Computed values

## calcium titanium oxide (Ca4Ti3O10) (Pbca, no. 61)
r²SCAN+DMFT at 600 K results
fractional character of one magnetic ion type at the poorer band-gap edge from DMFT: 0.00 %